DFT results

At the r2SCAN+rVV10 with HSE06 band edges level, F-43m BAs(110) on F-43m InSb(110) shows a ΔEv (BAs relative to InSb) of 0.17 eV and a ΔEc (BAs relative to InSb) of 1.84 eV.
According to r2SCAN+rVV10 with HSE06 band edges, a stannite Cu2CdSnTe4(101)/tetragonal ZrO2(101) stack has a ΔEv (Cu2CdSnTe4 relative to ZrO2) of 4.00 eV and a ΔEc (Cu2CdSnTe4 relative to ZrO2) of -1.18 eV.
According to r2SCAN+rVV10 with HSE06 band edges, a trigonal Te(10-10)/marcasite-type OsSb2(010) stack has a ΔEv (Te relative to OsSb2) of 0.633 eV and a ΔEc (Te relative to OsSb2) of 0.160 eV.
According to r2SCAN+rVV10 with HSE06 band edges, a tetragonal Si3Ge(112) [diamond structure (110)]/HfO2(010) [Pbca] stack has a ΔEv (Si3Ge relative to HfO2) of 5.01 eV and a ΔEc (Si3Ge relative to HfO2) of -0.17 eV.
According to r2SCAN+rVV10 with HSE06 band edges, a hexagonal Na3As(0001)/palmierite-type Ba3P2O8(0001) stack has a ΔEv (Na3As relative to Ba3P2O8) of 4.10 eV and a ΔEc (Na3As relative to Ba3P2O8) of -2.24 eV.
At the r2SCAN+rVV10 with HSE06 band edges level, a cubic LiBr(100)/orthorhombic Bi2TeO6(010) stack shows a ΔEv (LiBr relative to Bi2TeO6) of 0.415 eV and a ΔEc (LiBr relative to Bi2TeO6) of 3.58 eV.
According to r2SCAN+rVV10 with HSE06 band edges, Ima2 Ba2In2O5(100) on P4/nmm BaHCl(001) has a ΔEv (Ba2In2O5 relative to BaHCl) of 1.38 eV and a ΔEc (Ba2In2O5 relative to BaHCl) of -0.87 eV.
According to r2SCAN+rVV10 with HSE06 band edges, a triclinic Te3SeO8(001)/monoclinic Y2SiO5(20-1) stack has a ΔEv (Te3SeO8 relative to Y2SiO5) of 0.44 eV and a ΔEc (Te3SeO8 relative to Y2SiO5) of -2.20 eV.
At the r2SCAN+rVV10 with HSE06 band edges level, a tetragonal NbO2(100)/zircon-type ZrSiO4(100) stack shows a ΔEv (NbO2 relative to ZrSiO4) of 4.01 eV and a ΔEc (NbO2 relative to ZrSiO4) of -0.968 eV.
At the r2SCAN+rVV10 with HSE06 band edges level, P-4m2 CdZnTe2(100) [zincblende (110)] on P63mc CdS(10-10) shows a ΔEv (CdZnTe2 relative to CdS) of 0.935 eV and a ΔEc (CdZnTe2 relative to CdS) of 0.273 eV.
At the r2SCAN+rVV10 with HSE06 band edges level, a tetragonal NiF2(110)/tetragonal HgCdTe2(100) [zincblende (110)] stack shows a ΔEv (NiF2 relative to HgCdTe2) of -3.08 eV and a ΔEc (NiF2 relative to HgCdTe2) of 2.48 eV.
At the r2SCAN+rVV10 with HSE06 band edges level, a triclinic HfZrO4(110) [baddeleyite (110)]/monoclinic ZrO2(110) stack shows a ΔEv (HfZrO4 relative to ZrO2) of 0.01 eV and a ΔEc (HfZrO4 relative to ZrO2) of 0.18 eV.
According to r2SCAN+rVV10 with HSE06 band edges, Fd-3m Ag2MoO4(111) on R-3m NaLuS2(0001) has a ΔEv (Ag2MoO4 relative to NaLuS2) of -0.78 eV and a ΔEc (Ag2MoO4 relative to NaLuS2) of -0.53 eV.
At the r2SCAN+rVV10 with HSE06 band edges level, a cubic LaN(100)/cubic SiC2N4(110) stack shows a ΔEv (LaN relative to SiC2N4) of 1.55 eV and a ΔEc (LaN relative to SiC2N4) of -3.37 eV.
At the r2SCAN+rVV10 with HSE06 band edges level, a tetragonal InGaSb2(112) [zincblende (110)]/rhombohedral Tl2O(0001) stack shows a ΔEv (InGaSb2 relative to Tl2O) of 0.79 eV and a ΔEc (InGaSb2 relative to Tl2O) of -0.06 eV.
At the r2SCAN+rVV10 with HSE06 band edges level, an orthorhombic ThSe2(101)/monoclinic As2Se3(010) stack shows a ΔEv (ThSe2 relative to As2Se3) of -0.668 eV and a ΔEc (ThSe2 relative to As2Se3) of -1.58 eV.